DFT results

With HSE06+D3(BJ), we obtain for monoclinic ZrNbSe₄ in P2/m, no. 10 a formation energy of -1.19 eV per atom.
Calculations on tetragonal TiW₂Pt₂Al₃ in P4mm, no. 99 with PBEsol yield a lowest optical phonon at the zone centre (negative if imaginary) of 54.94 cm⁻¹.
Calculations on VRh₃ on a CdZnTe₂(001) substrate with r2SCAN yield an interface energy of 0.79 J/m².
With r2SCAN, we obtain for orthorhombic Mg₅Zn in Amm2, no. 38 an electrons per atom (filled shells, Zn 3d) of 10 and a band centre from the Fermi level (filled shells, Zn 3d) of -7.47 eV.
Measurements on MgS (Fm-3m) find a cohesive energy of 185 kcal/mol, or 4.01 eV per atom (six-coordinate structure). Measurements on MgS (NaCl type, Fm-3m) find a density of 2.66 g/cm³. With r²SCAN+rVV10, we obtain for cubic MgS in Pm-3n, no. 223 an energy above hull of 173 meV/atom, a cohesive energy of 3.97 eV/atom and a density of 1.69 g/cm³.
With r²SCAN+rVV10, we obtain for ruthenium aluminide (110) on an Al-terminated Ti₂AlC(0001) substrate (remark: this method failed its lab check) a work of separation of 3.97 J/m², a work of adhesion (at most twice the metal's surface energy) of 3.97 J/m² and a contact angle of 62 degrees.
With r2SCAN, we obtain for tellurohauchecornite (BiNi₉TeS₈) an electrons per atom (filled shells, Bi 6s) of 1.9, a band centre from the Fermi level (filled shells, Bi 6s) of -10.89 eV, an electrons per atom (filled shells, Bi 6p) of 2.6, an electrons per atom (filled shells, Ni 3d) of 8.8, a band centre from the Fermi level (filled shells, Ni 3d) of -2.31 eV and an electrons per atom (filled shells, Te 5s) of 1.9.
Calculations on amorphous 29.2B₂O₃·35SiO₂·16.8Al₂O₃·19TiO₂ with r²SCAN+rVV10 (remark: a learned potential made the glass) yield a density of 2.409 g/cm³, a Young's modulus of 57.659 GPa, a mean coordination of the cations of 3.811, a mean bond length of 1.626 Å and a formation energy of -2.864 eV/atom.
With r²SCAN+rVV10, we obtain for the fcc gold(100)/monoclinic zirconia(110) interface a shortest distance across of 2.37 Å and an interface dipole of 0.943 eV.
With PBEsol, we obtain for trigonal Sr₂CdZnO₂S₂ in P3m1, no. 156 a mean electron effective mass of 0.24 electron masses.
With HSE06, we obtain for monoclinic Fe₄(C₂O₄)(PO₄)₂·2H₂O in P2₁/c, no. 14 a sizes of the largest moments within atomic spheres (Fe) of 3.42 μB.
Calculations on orthorhombic AlBS₃ in Cmc2₁, no. 36 with r²SCAN+rVV10 yield a vibrational free energy (50 K) of 65 meV/atom, a vibrational free energy (100 K) of 64 meV/atom, a vibrational free energy (200 K) of 56 meV/atom, a vibrational free energy (298 K) of 41 meV/atom, a vibrational free energy (600 K) of -42 meV/atom and a vibrational free energy (1000 K) of -208 meV/atom.